Calculated properties

| compound | space group | theory | result |
|---|---|---|---|
| Ba₂LaTe₃ | P-3m1, trigonal | r2SCAN+rVV10 | formation energy relative to the convex hull 27 meV per atom; atomisation energy per atom 4.70 eV/atom; total DOS at the Fermi energy 0.35 per eV per atom; band-structure Sommerfeld coefficient γ_band 4.92 mJ/(mol K²); mass density 5.61 g/cm³; formation enthalpy with spin-orbit coupling -1.991 eV/atom |
| Mg₂AuZn₃ | R-3m, rhombohedral | DFT-r2SCAN | formation energy relative to the convex hull 0.0 meV per atom; atomisation energy per atom 2.18 eV/atom; total DOS at the Fermi energy 0.22 per eV per atom; band-structure Sommerfeld coefficient γ_band 3.12 mJ/(mol K²); mass density 7.39 g/cm³; formation enthalpy with spin-orbit coupling -0.309 eV/atom |
| BaSrSn₂ | Cmcm, orthorhombic | DFT-r2SCAN | formation energy relative to the convex hull 23 meV per atom; atomisation energy per atom 3.39 eV/atom; total DOS at the Fermi energy 0.33 per eV per atom; band-structure Sommerfeld coefficient γ_band 3.16 mJ/(mol K²); mass density 5.18 g/cm³; formation enthalpy with spin-orbit coupling -0.800 eV/atom |
| AgRuTaO6 | P312 | DFT-r2SCAN | formation energy relative to the convex hull 74 meV per atom; atomisation energy per atom 5.38 eV/atom; total DOS at the Fermi energy 0.19 per eV per atom; band-structure Sommerfeld coefficient γ_band 4.05 mJ/(mol K²); mass density 7.33 g/cm³; formation enthalpy with spin-orbit coupling -1.580 eV/atom |
| Ba₂PdPt₃Sb₄ | P-4m2, tetragonal | DFT-r2SCAN | formation energy relative to the convex hull 0.0 meV per atom; atomisation energy per atom 4.44 eV/atom; total DOS at the Fermi energy 0.51 per eV per atom; band-structure Sommerfeld coefficient γ_band 12.0 mJ/(mol K²); mass density 9.91 g/cm³; formation enthalpy with spin-orbit coupling -0.880 eV/atom |
| Zr₆C₄As | Cmcm, orthorhombic | DFT-r2SCAN | formation energy relative to the convex hull 0.0 meV per atom; atomisation energy per atom 7.20 eV/atom; total DOS at the Fermi energy 0.18 per eV per atom; band-structure Sommerfeld coefficient γ_band 4.5 mJ/(mol K²); mass density 6.68 g/cm³ |
| CeYb(PO₄)₂ | C2, monoclinic | r2SCAN+U | formation energy relative to the convex hull 34 meV per atom; total DOS at the Fermi energy 0.82 per eV per atom; band-structure Sommerfeld coefficient γ_band 23.2 mJ/(mol K²); mass density 5.58 g/cm³ |
| Pt₅GeSi | P4/mmm, tetragonal | DFT-r2SCAN | formation energy relative to the convex hull 65 meV per atom; atomisation energy per atom 5.74 eV/atom; total DOS at the Fermi energy 0.12 per eV per atom; band-structure Sommerfeld coefficient γ_band 1.96 mJ/(mol K²); mass density 16.67 g/cm³; formation enthalpy with spin-orbit coupling -0.418 eV/atom |
| HfRhZn₁₁ | C2/m, monoclinic | DFT-r2SCAN | formation energy relative to the convex hull 59 meV per atom; atomisation energy per atom 2.34 eV/atom; total DOS at the Fermi energy 0.32 per eV per atom; band-structure Sommerfeld coefficient γ_band 9.8 mJ/(mol K²); mass density 8.79 g/cm³; formation enthalpy with spin-orbit coupling -0.188 eV/atom |
| LaYAsS | R3m, rhombohedral | r2SCAN+rVV10 | formation energy relative to the convex hull 27 meV per atom; atomisation energy per atom 5.81 eV/atom; total DOS at the Fermi energy 0.33 per eV per atom; band-structure Sommerfeld coefficient γ_band 3.12 mJ/(mol K²); mass density 5.57 g/cm³ |
| Sr2Pd2ZnGa | Ibam | DFT-r2SCAN | formation energy relative to the convex hull 74 meV per atom; atomisation energy per atom 3.26 eV/atom; total DOS at the Fermi energy 0.54 per eV per atom; band-structure Sommerfeld coefficient γ_band 7.62 mJ/(mol K²); mass density 6.06 g/cm³ |
| Cu12GaAl3 | P4/mmm | DFT-r2SCAN | formation energy relative to the convex hull 11 meV per atom; atomisation energy per atom 3.94 eV/atom; total DOS at the Fermi energy 0.29 per eV per atom; band-structure Sommerfeld coefficient γ_band 10.7 mJ/(mol K²); mass density 7.84 g/cm³ |